Simulation summary

## YScGaN<sub>3</sub> [P3m1, trigonal]
mBJ results
electron band mass: 0.46 m₀

## Ga<sub>8</sub>P<sub>6</sub>Se<sub>2</sub>S [C222<sub>1</sub>, orthorhombic]
r2SCAN results
electron band mass: 0.23 m₀

## MgSe [Cmc2<sub>1</sub>, orthorhombic]
PBEsol results
electron band mass: 0.19 m₀

## rutile-type SiO<sub>2</sub>, uniaxial ε_[110] = -3.6%, ε<sub>⊥</sub> = 0
PBEsol results
electron band mass: 0.46 m₀
measured: SiO2 (amorphous): electron mass = 0.5 m_e (film, tunnelling effective mass, thermally grown thin oxide, Fowler-Nordheim tunnelling)

## LiF [Fm-3m], +1.5% uniaxial strain along [001], other dimensions held
PBEsol results
remark: doubtful
electron band mass: 0.87 m₀

## Ba<sub>2</sub>TaN<sub>3</sub> [C2/c, monoclinic]
r2SCAN results
electron band mass: 0.91 m₀

## Sc<sub>3</sub>AlInN<sub>5</sub> [Cm, monoclinic]
r2SCAN results
electron band mass: 0.51 m₀

## γ-CuI [F-43m, cubic], (111)-plane biaxial strain: -1.5%
LDA results
electron band mass: 0.13 m₀
measured: unstrained CuI (F-43m): electron mass = 0.33 m_e (from emission band temperature shift, exciton-electron collision emission)

## chalcopyrite AgGaTe<sub>2</sub>
PBEsol+D3(BJ) results
electron band mass: 0.04 m₀

## tetragonal ZrO<sub>2</sub>, +2% uniaxial strain parallel to [110]
LDA results
electron band mass: 0.71 m₀

## cubic BAs, (111)-plane biaxial strain: +0.8%
PBEsol results
electron band mass: 0.30 m₀

## BN [F-43m, cubic], (001)-plane biaxial strain: -1%
PBEsol results
electron band mass: 0.38 m₀

## CuAu-ordered GaAlAs2 [P-4m2], -0.8% uniaxial strain along [001]
r2SCAN results
electron band mass: 0.16 m₀

## wolframite-type ScTaO<sub>4</sub>
PBEsol results
remark: doubtful
electron band mass: 1.76 m₀

## cubic CdTe [F-43m, cubic]
PBE+D4 results
electron band mass: 0.06 m₀
measured: electron mass = 0.1 m_e (zincblende, 300 K)

## zinc-blende InP [F-43m, cubic], (111)-plane biaxial strain: +2%, cell clamped out of plane
PBEsol results
remark: doubtful: the gap is so narrow that the bands may be inverted
electron band mass: 0.03 m₀
measured: unstrained InP (cubic, F-43m): electron mass = 0.08 m_e

## Rb<sub>12</sub>IClBr<sub>10</sub> [C2/m, monoclinic]
r2SCAN results
electron band mass: 0.33 m₀

## InAl<sub>2</sub>N<sub>3</sub> [I-4m2, tetragonal], (001)-plane biaxial strain: -4.5%
optB88-vdW results
electron band mass: 0.23 m₀

## SnGeSeS<sub>3</sub> [P1, triclinic], -1.5% uniaxial strain parallel to [001]
PBEsol results
electron band mass: 0.29 m₀

## tetragonal BiOBr [P4/nmm]
LDA results
electron band mass: 0.40 m₀

## LiH [Fm-3m]
GLLB-SC results
electron band mass: 0.38 m₀

## HgAl<sub>2</sub>S<sub>4</sub> [I-4, tetragonal]
PW91 results
electron band mass: 0.26 m₀

## Ga2SeS [P63mc], sheet, 1 layer
LDA results
electron band mass: 0.18 m₀

## ZnSiN<sub>2</sub> [R-3m, rhombohedral]
PBE results
electron band mass: 0.43 m₀